DFT results

Within r2SCAN meta-GGA, CoIr2Zn (space group R3m) is found to have an imaginary part of the interband dielectric function at 3 eV of 14 and an imaginary part of the interband dielectric function at 5 eV of 7.0.

Within r2SCAN meta-GGA, Ir2Ta9S6 (space group P-62m, #189) is found to have an imaginary part of the interband dielectric function at 3 eV of 17 and an imaginary part of the interband dielectric function at 5 eV of 10.

Within r2SCAN meta-GGA, Mg2Ir5PtB2 (space group P4/mbm, #127) is found to have an imaginary part of the interband dielectric function at 0.5 eV of 54, an imaginary part of the interband dielectric function at 0.75 eV of 22, an imaginary part of the interband dielectric function at 1 eV of 21, an imaginary part of the interband dielectric function at 1.25 eV of 28, an imaginary part of the interband dielectric function at 1.5 eV of 25 and an imaginary part of the interband dielectric function at 2 eV of 26.

Within r2SCAN meta-GGA, Mg2Ag4Zn3 (space group C2/m, #12) is found to have an imaginary part of the interband dielectric function at 0.5 eV of 70, an imaginary part of the interband dielectric function at 0.75 eV of 31, an imaginary part of the interband dielectric function at 1 eV of 14, an imaginary part of the interband dielectric function at 1.25 eV of 8.8, an imaginary part of the interband dielectric function at 1.5 eV of 7.9 and an imaginary part of the interband dielectric function at 2 eV of 10.